{"compound": "intermetallic PdCu6Ga", "space_group": "P-6m2", "method": "DFT (r2SCAN)", "states at the Fermi level [per eV per atom]": 0.28}
{"compound": "intermetallic Ca2Au3Zn4In", "space_group": "P-4m2", "method": "DFT (r2SCAN)", "states at the Fermi level [per eV per atom]": 0.45}
{"compound": "Y2Au4ZnSi3", "space_group": "P-4m2", "method": "DFT (r2SCAN)", "states at the Fermi level [per eV per atom]": 0.28}
{"compound": "zirconium vanadium boride (ZrVB4)", "space_group": "Pbam", "method": "DFT (r2SCAN)", "states at the Fermi level [per eV per atom]": 0.21}